Simulation summary

| Crystal | Symmetry | Functional | Result |
|---|---|---|---|
| Ca2Ag4In3 intermetallic | P-3m1, no. 164 | DFT-r2SCAN | bare conduction-electron plasma energy Ep 5.09 eV; smallest principal value of unscreened ħω_p 3.91 eV; lowest-energy plasmon 10.36 eV; plasmonic figure of merit −ε′/ε″ at 633 nm 1.1; solar absorptance of an opaque sample 27 %; VLT (10 nm film) 26 % |
| C12H11N3OS | P-1, no. 2 | r2SCAN+rVV10 | average volume per atom 9.5 Å³/atom |
| HfV2C2 (hafnium vanadium carbide) | Immm, no. 71 | MACE-MPA-0 (machine-learned potential) | average volume per atom 12.0 Å³/atom |
| NiPd2Zn9 intermetallic | P-1, no. 2 | DFT-r2SCAN | calculated band gap Eg 0.00 eV |